Computed values

| Compound | Space group | Theory | E_hull [meV/atom] | Atomization energy per atom [eV per atom] | ρ_calc [g/cm^3] |
|---|---|---|---|---|---|
| C8 K5 N8 Nb1 | I-4, no. 82 | r²SCAN | 141 | 5.33 | 2.14 |
| Na3Cu3P2 | R-3m | r²SCAN | 0.0 | 3.12 | 3.65 |